DFT results

Formula & Theory & Remark & Calculated band gap Eg including band-tail states [eV] \\
\hline
a-Si–Y–O–N (23.2 at.% Si, 13.6 at.% Y, 56.3 at.% O and 7 at.% N) & HSE06 & a learned potential made the glass & 5.151 \\
a-La–Si–O (21.4 at.% La, 15.5 at.% Si and 63.1 at.% O) & HSE06 & a learned potential made the glass & 5.673 \\
a-Si–Al–O–N (24.2 at.% Si, 14.2 at.% Al, 44.9 at.% O and 16.6 at.% N) & HSE06 & a learned potential made the glass & 4.727 \\
a-Si–Mg–O (26.5 at.% Si, 10.3 at.% Mg and 63.2 at.% O) & HSE06 & a learned potential made the glass & 5.561 \\